niobium disulphide [R-3m], free-standing 2D crystal, 3 layers
functional: DFT-LDA
cleavage energy: 0.25 J/m2

MoSSe [P63mc], free-standing 2D crystal, 1 layer
functional: DFT-LDA
cleavage energy: 0.33 J/m2